CdBeS2 in Pna21, No. 33 / an optimally tuned hybrid (PBE-based) / tuned short-range exact-exchange mixing parameter: 32.2 % / spread of the Wannier function used for tuning: 2.54 Å²
SrZnSnSe4 in Ama2 / an optimally tuned hybrid (PBE-based) / tuned short-range exact-exchange mixing parameter: 33.5 % / spread of the Wannier function used for tuning: 2.46 Å²
Ba2CuO2Cl in R-3m / an optimally tuned hybrid (PBE-based) / tuned short-range exact-exchange mixing parameter: 28.6 % / spread of the Wannier function used for tuning: 1.37 Å²
Mg2SnSiN4 in Pc, No. 7 / an optimally tuned hybrid (PBE-based) / tuned short-range exact-exchange mixing parameter: 25.0 % / spread of the Wannier function used for tuning: 1.40 Å²